VCa3N3 in Cmcm
functional: r2SCAN+SOC
remark: The undoped crystal's own electrons and holes change the coefficient by 10 μV/K or more up to 10¹⁹ per cm³ at 900 K, and the second set's often at heavier doping and lower temperature too. Those values hang on the gap, and on giving electrons and holes the same relaxation time. r2SCAN usually makes a gap too narrow. HSE06 gives these bands a gap of 1.89 eV
a-axis Seebeck coefficient α_a (undoped, T = 600 K): -985 μV/K
a-axis Seebeck coefficient α_a (undoped, T = 900 K): -708 μV/K
intrinsic Seebeck coefficient along the b axis at 600 K: -970 μV/K
intrinsic Seebeck coefficient along the b axis at 900 K: -686 μV/K
undoped c-axis Seebeck coefficient at 600 K: 319 μV/K
undoped c-axis Seebeck coefficient at 900 K: 212 μV/K

IrRe3ZrY in P63mc
functional: r²SCAN
ΔH_f: -0.47 eV per atom

InPt4Gd in F-43m
functional: r²SCAN
CIELAB lightness L*: 81
CIELAB a*: -5
CIELAB yellow-blue coordinate b*: 3
chroma C*: 6

F-43m BN(110) on P21 HfZrO4(10-2) [ferroelectric hafnia (210)], fit 2
functional: r2SCAN+rVV10 with HSE06 band edges
valence-band edge of BN above that of HfZrO4: 1.04 eV
conduction-band edge of BN above that of HfZrO4: 1.11 eV